First-principles data

* Zr2Ti2Fe2As3 [#44]: GGA-PBEsol volume of the conventional unit cell (36 atoms) 545.8 Å³